- Na3NdSc2Te6 in C2/m, N on Te's site, site 8j at 0.25 0.18 0.27: DD-RSH-CAM (remark: 4f levels left out) E(0/-1) - E_VBM 0.02 eV, E_CBM - E(0/-1) 1.79 eV
- Bi2O6S in C2/c, point defect Bi_i: r²SCAN with HSE06 band edges E(+3/+1) - E_VBM 1.98 eV, E_CBM - E(+3/+1) 2.05 eV, E(+1/-1) - E_VBM 3.18 eV
- beta-aluminum titanate, point defect Co_Ti: HSE06 (remark: further charges may be stable) E(0/-1) - E_VBM 1.36 eV, E_CBM - E(0/-1) 3.39 eV
- RbBS3 in P2_1/c, point defect Cl_S, 4e Wyckoff site, (x, y, z) = (0.06, 0.7, 0.87): HSE06 E(+1/-1) - E_VBM 1.57 eV, E_CBM - E(+1/-1) 1.90 eV
- wurtzite aluminum nitride, O_N–N_i center: PBE0 (remark: O_N–N_i(-2) has rearranged away from the named sites) E(0/-2) - E_VBM 3.71 eV
- ZrHf3O8 in P-1, point defect Zr_i: r²SCAN with HSE06 band edges (remark: further charges may be stable) E(+4/+3) - E_VBM 2.99 eV, E_CBM - E(+4/+3) 2.53 eV, E(+3/+2) - E_VBM 3.59 eV, E_CBM - E(+3/+2) 1.92 eV, E(+2/+1) - E_VBM 4.02 eV, E_CBM - E(+2/+1) 1.49 eV
- palmierite-type barium phosphate, point defect La_Ba, position 3a, x/a = 0, y/b = 0, z/c = 0: r²SCAN with HSE06 band edges E(+1/-1) - E_VBM 5.91 eV, E_CBM - E(+1/-1) 1.09 eV, E(-1/-3) - E_VBM 5.99 eV, E_CBM - E(-1/-3) 1.01 eV
- stillwellite-type barium borophosphate, point defect V_O, Wyckoff site 3b, x = 0.96, y = 0, z = 1/6: DD-RSH-CAM (remark: further charges may be stable) E(+2/0) - E_VBM 5.53 eV, E_CBM - E(+2/0) 4.45 eV